formula  space group  system  lab value  method  remark  result
orthorhombic B3PAsSb  No. 44  external pressure of 3 GPa  -  DFT (r2SCAN)  -  distance from P to its farthest first-shell neighbor 2.015 angstrom; volumetric change -2.111 %
rhombohedral PuNp3K4Se8  No. 166  -  -  r2SCAN+rVV10  -  net magnetic moment μ 1.06 Bohr magnetons per atom
LiNbO3-type ZnPbO3  -  holes in the valence band  -  r2SCAN with spin–orbit coupling  The undoped crystal's own electrons and holes change the coefficient by 10 μV/K or more up to 10¹⁹ per cm³ at 300 K, up to 10²⁰ at 600 K and up to 10²¹ at 900 K, and the second set's often at heavier doping and lower temperature too. Those values, of which some even have their sign reversed, hang on the gap, and on giving electrons and holes the same relaxation time. r2SCAN usually makes a gap too narrow. HSE06 gives these bands a gap of 1.19 eV  S (900 K, doping 1e+18 cm⁻³) -119 μV K⁻¹; S (900 K, doping 1e+19 cm⁻³) -114 μV K⁻¹; S (900 K, doping 1e+20 cm⁻³) 19 μV K⁻¹; S (900 K, doping 1e+21 cm⁻³) 241 μV K⁻¹
monoclinic CuLiO2  No. 12  NM calculation  -  r2SCAN+U+rVV10  -  V/N 9.3 Å³ per atom
C22H16F6O2S2  P-1  -  -  r2SCAN with spin–orbit coupling  -  valence-band spin-splitting energy 0.00 meV; linear spin-splitting coefficient for holes 0.00 eV Å; spin-splitting energy ΔE (CB) 0.00 meV; linear spin-splitting coefficient of the conduction band 0.00 eV Å
monoclinic Zr3CSe3  No. 11  -  -  DFT (r2SCAN)  -  mean ε2 over 800–2500 nm (interband only, no Drude term) 10
tetragonal Sn4AgSb5  No. 139  neutral silver on the tin site (Ag_Sn) (site 1 of 2), 50-atom cell, chemical potentials of the pure elements  -  hybrid DFT (HSE06)  doubtful: it includes the strain energy of another functional's geometry  defect formation enthalpy ΔH_f 0.23 eV
monoclinic AlSc2BiTe5  No. 6  -  -  r2SCAN+rVV10  -  enthalpy of formation -0.95 eV per atom
a-Ga2O3–SnO2 (39.9 mol% Ga2O3, 60.1 mol% SnO2)  -  -  -  r2SCAN+rVV10  a learned potential made the glass  mass per unit volume 5.899 g/cm³; modulus of elasticity 130.150 GPa; mean cationic coordination number ⟨CN⟩ 5.196; bond length averaged over all bonds 1.982 angstrom; formation energy -1.879 eV per atom
orthorhombic Zn5Cu2Ba  No. 71  -  -  DFT (r2SCAN)  -  imaginary dielectric function ε_2 (interband only) at 3 eV 5.8; imaginary dielectric function ε_2 (interband only) at 5 eV 3.8
monoclinic LaC2  No. 15  -  LaC2 (I4/mmm): formation enthalpy -17 kcal/mol (298 K)  DFT (r2SCAN)  -  enthalpy of formation -0.32 eV per atom
MgF2  P-62m  -  MgF2 (P42/mnm): band gap 12.0 eV  hybrid DFT (HSE06)  -  calculated band gap 8.82 eV
trigonal Pt2NiSc3  No. 164  -  -  DFT (r2SCAN)  -  shear elastic modulus 44.0 GPa; modulus of elasticity 119 GPa; Poisson ratio (ν) 0.36; crystal density 9.46 g/cm³; hydrostatic bulk modulus 138 GPa; elastic anisotropy (universal index) 0.27
tetragonal Cu2BaCs2F7  No. 139  -  -  DFT (r2SCAN)  -  density of states effective mass for electrons 5.5 m_e; N_C (300 K) 3.2e+20 cm⁻³; ΔE to next CB (same spin) 2.19 eV; hole mass 14 m_e; m_dh* 11 m_e; effective density of states in the valence band at 300 K 9.8e+20 cm⁻³
tetragonal PtMoNb6  No. 139  -  -  DFT (r2SCAN)  -  elastic stiffness C11 294 GPa; elastic stiffness C12 176 GPa; elastic stiffness C13 149 GPa; elastic stiffness C33 304 GPa; elastic stiffness C44 68.1 GPa; elastic stiffness C66 60.7 GPa
orthorhombic Ga3Pt2Mg3  No. 63  -  -  DFT (r2SCAN)  -  V/N 17.8 Å³ per atom